Calculated properties

When ZnTe (space group P6$_3$/mmc) (unrelaxed symmetry: Cmcm) is calculated with r²SCAN (remark: doubtful: it relaxed to a cell whose proportions differ from the given one's by over 8%), the total energy with respect to the P63/mmc structure is 0.54 meV atom⁻¹.